We ran r2SCAN+rVV10 on RbSnBr3 (space group Cmcm) (remark: the crystal is unstable) and found that its energy change ΔE on giving off solid Br is 1.28 eV atom⁻¹.